Calculated properties

Formula; Space group; Theory; r²SCAN orientation-averaged coefficient of linear thermal expansion at 300 K [×10⁻⁶ K⁻¹]; Mean α_L (r²SCAN, 300–1000 K) [×10⁻⁶ K⁻¹]; Mode-averaged Grüneisen parameter at 300 K calculated with the r²SCAN functional; Isochoric temperature derivative of pressure at 300 K from r2SCAN [MPa/K]; r2SCAN a-axis CTE at 300 K [×10⁻⁶ K⁻¹]; Linear thermal expansion coefficient along the b axis at 300 K (r2SCAN) [×10⁻⁶ K⁻¹]
Ti3Mo2Si3C; P63/mcm; r2SCAN, quasi-harmonic to first order; 6.7; 7.6; 1.55; 4.00; 5.0; 5.0